CuThPSe (space group P3m1) by HSE06, on the structure from r2SCAN, of the electrons alone, at long wavelengths => birefringence at the HSE06 level 0.321, HSE06 refractive index 3.197
spinel Ga2ZnO4 by HSE06, on the structure from r2SCAN, of the electrons alone, at long wavelengths => birefringence at the HSE06 level 0.000, HSE06 refractive index 1.912 [lab value: refractive index 1.948 (spinel, single crystal, at 600 nm, ellipsometry)]